crystal, symmetry, functional, mean interband ε2 from 800 to 2500 nm
titanium ruthenium arsenide Ti5Ru6As, #71, DFT (r2SCAN), 20
TiHfGe2Sb2, #99, DFT (r2SCAN), 17
ordered ScGe0.5Si0.5, #11, DFT (r2SCAN), 20
Y-Ti-Pt compound Y3TiPt12, #123, DFT (r2SCAN), 23
barium scandium antimonide BaSc2Sb2, #139, r2SCAN+rVV10, 5.2
Ta-Ga compound Ta3Ga7, #12, DFT (r2SCAN), 43
Ba-Pd-Au compound Ba2PdAu, #11, DFT (r2SCAN), 11
hafnium palladium silicide Hf3Pd2Si4, #12, DFT (r2SCAN), 35
niobium iron phosphide Nb4FeP, #124, DFT (r2SCAN), 51
silver gold antimonide Ag5Au6Sb, #71, DFT (r2SCAN), 55
Hf-Nb-Pd compound HfNb2Pd9, #139, DFT (r2SCAN), 20
Sc-Sn compound ScSn, #62, DFT (r2SCAN), 24